{"compound": "alpha-ZrNBr", "method": "r²SCAN+D4", "crystallographic density Dx [g cm⁻³]": 4.69, "E_compound − E_competing phases [meV atom⁻¹]": 33}
{"compound": "ordered In0.5Ga0.5N", "space_group": "R3m", "system": "+1% strain along the [0001] axis, no transverse cell relaxation", "method": "PET-OMAD-S (machine-learned potential)", "strain-induced change in total energy [meV atom⁻¹]": 1.271, "axial stress under uniaxial loading (tensile positive) [GPa]": 3.001}
{"compound": "CdAl2SnSb4", "space_group": "I-42m", "method": "r²SCAN+rVV10 with independent particles and r²SCAN+rVV10's gap, where absorption reaches 1 per μm", "remark": "by direct transitions alone, 0.33 eV above the indirect gap", "photon energy at which the absorption coefficient reaches 1 μm⁻¹ [eV]": 1.05}
{"compound": "Cs2TlBiF6", "space_group": "Fm-3m", "method": "HSE06", "enthalpy of formation [eV/atom]": -2.47}
{"compound": "AlIrAgCu", "space_group": "P3m1", "method": "GGA-PBEsol", "direction-averaged resistivity scaling figure of merit (ρ0λ) [10⁻¹⁶ Ω m²]": 9.591, "ab-plane ρ × λ [10⁻¹⁶ Ω m²]": 8.839, "bulk resistivity × MFP, c direction [10⁻¹⁶ Ω m²]": 11.56, "ν (Hill average)": 0.319, "polycrystalline longitudinal sound velocity [km s⁻¹]": 4.809, "transverse elastic wave velocity in the polycrystal [km s⁻¹]": 2.480}
{"compound": "CdAl2SeS3", "space_group": "R-3m", "method": "GGA-PBE", "cell volume per atom [Å3/atom]": 20.7}
{"compound": "SrCuP", "space_group": "P63/mmc", "method": "r²SCAN", "density of states within about 0.2 eV of the Fermi energy [states/eV per atom]": 0.067}
{"compound": "NaSbO2", "space_group": "I-4", "method": "GGA-PBE", "enthalpy of formation [eV/atom]": -1.39}
{"compound": "NiAs-type CoSe", "space_group": "P63/mmc", "system": "double counting: fixed, kelvin: 600", "method": "PBEsol+DMFT at 600 K with a fixed double counting, paramagnetic", "DMFT bandgap Eg in the PM phase [eV]": 0.0, "DMFT mass enhancement": 2.8, "DMFT Sommerfeld coefficient Cel/T per formula unit [mJ/(mol K²)]": 14.9, "maximum single-axis long-lived local moment of the paramagnetic phase from DMFT [μ_B]": 0.8, "largest instantaneous local magnetic moment along one axis from DMFT [μ_B]": 1.59}
{"compound": "LiLa2NbO6", "space_group": "P21/c", "method": "r²SCAN", "cell volume per atom [Å3/atom]": 12.9}
{"compound": "Ti2Cu", "space_group": "I4/mcm", "method": "r²SCAN", "cell volume per atom [Å3/atom]": 15.5}
{"compound": "K2Mn3P3", "space_group": "Imm2", "method": "r²SCAN", "computed E_gap [eV]": 0.00}
{"compound": "A15 Mo3Os", "space_group": "Pm-3n", "method": "isotropic Eliashberg theory in PBEsol", "Tc (isotropic Migdal–Eliashberg) [K]": 15.9, "experiment": "superconducting temperature 12.7 K (A15, highest reported, composition may deviate from 3:1)"}
{"compound": "BeRh2O4", "space_group": "Pnma", "system": "temperature: 300, grain: 20", "method": "r²SCAN", "lattice thermal conductivity along the most conductive direction at 300 K (BTE, r2SCAN) [W/mK]": 74.07, "direction-averaged phonon thermal conductivity of the isotopically pure crystal at 300 K from the Boltzmann transport equation with r2SCAN [W/mK]": 67.38, "four-phonon contribution to the total scattering rate of heat-carrying phonons at 300 K (BTE, r2SCAN) [%]": 1, "Λ at κ_cum/κL = 0.5 (r2SCAN phonon BTE, 300 K) [nm]": 208.2}
{"compound": "Al3BAs4", "space_group": "P-43m", "method": "PBE+D4", "cell volume per atom [Å3/atom]": 20.3}
{"compound": "Te2SO7", "space_group": "Pmn21", "method": "r²SCAN", "crystallographic density Dx [g cm⁻³]": 4.24, "E_compound − E_competing phases [meV atom⁻¹]": 18, "E_coh [eV/atom]": 3.93, "experiment": "density 4.61 g/cm³ (calculated from X-ray cell)"}